Calculated properties

r2SCAN+rVV10 predicts that a self-trapped hole polaron in rhombohedral TlLuTe$_2$ (R$\bar{3}$m, No. 166) (remark: no self-trapped carrier was found) has an E$_{trap}$ of 0.00 eV.

r2SCAN predicts that a self-trapped hole polaron in cubic Y$_3$Au$_3$Sb$_4$ (I$\bar{4}$3d, No. 220) (remark: no self-trapped carrier was found) has an E$_{trap}$ of 0.00 eV.

r2SCAN+rVV10 gives a self-trapped hole polaron in triclinic C$_{28}$H$_{16}$Cu$_2$FeN$_{12}$ (P$\bar{1}$, No. 2) an E$_{trap}$ of 0.03 eV.

r2SCAN+rVV10 predicts that an excess electron self-trapped as a small polaron in orthorhombic ZnBeTe$_2$ (Pmn2$_1$, No. 31) (remark: no self-trapped carrier was found) has an E$_{trap}$ of 0.00 eV.

r2SCAN gives a self-trapped hole polaron in hexagonal Zr$_2$N$_2$Se (P6$_3$/mmc, No. 194) (remark: no self-trapped carrier was found) an E$_{trap}$ of 0.00 eV.

r2SCAN predicts that a self-trapped electron in Mg2PN3 (Cmc21) has an E$_{trap}$ of 0.02 eV, a level depth from the CBM (E$_{CBM}$ − E) of 2.15 eV and a distortion energy E$_{dist}$ of 2.13 eV.

r2SCAN+rVV10 predicts that an excess electron self-trapped as a small polaron in rhombohedral CdInAsS (R3m, No. 160) (remark: no self-trapped carrier was found) has an E$_{trap}$ of 0.00 eV.

r2SCAN gives a self-trapped hole polaron in orthorhombic Ca$_3$VN$_3$ (Cmcm, No. 63) (remark: no self-trapped carrier was found) an E$_{trap}$ of 0.00 eV.

r2SCAN predicts that a self-trapped hole polaron in monoclinic SrZn$_2$(AsO$_4$)$_2$ (P2$_1$/c, No. 14) has an E$_{trap}$ of 0.87 eV, a height of the level above the top of the valence band of 2.12 eV and a distortion energy E$_{dist}$ of 1.25 eV.

r2SCAN predicts that an excess electron self-trapped as a small polaron in beta-Cs$_2$I$_4$O$_{11}$ has an E$_{trap}$ of 1.68 eV, a level depth from the CBM (E$_{CBM}$ − E) of 3.49 eV, a distortion energy E$_{dist}$ of 1.81 eV and a hopping barrier of 0.70 eV.

r2SCAN gives a self-trapped hole polaron in hexagonal CaP (P$\bar{6}$2m, No. 189) (remark: no self-trapped carrier was found) an E$_{trap}$ of 0.00 eV.

r2SCAN gives an excess electron self-trapped as a small polaron in tetragonal Ag$_2$CdO$_4$ (I4$_1$/a, No. 88) (remark: no self-trapped carrier was found) an E$_{trap}$ of 0.00 eV.

r2SCAN predicts that a self-trapped hole polaron in beta-BiNbO$_4$ has an E$_{trap}$ of 0.29 eV, a height of the level above the top of the valence band of 0.93 eV and a distortion energy E$_{dist}$ of 0.64 eV.

r2SCAN predicts that an excess electron self-trapped as a small polaron in hexagonal MoO$_3$ (P6$_3$/m, No. 176) has an E$_{trap}$ of 0.50 eV, a level depth from the CBM (E$_{CBM}$ − E) of 1.38 eV, a distortion energy E$_{dist}$ of 0.88 eV and a hopping barrier of 0.17 eV.

r2SCAN gives an excess electron self-trapped as a small polaron in hexagonal Y$_3$CuSiS$_7$ (P6$_3$, No. 173) (remark: no self-trapped carrier was found) an E$_{trap}$ of 0.00 eV.

r2SCAN predicts that an excess electron self-trapped as a small polaron in stannite Cu$_2$MgSnS$_4$ (remark: no self-trapped carrier was found) has an E$_{trap}$ of 0.00 eV.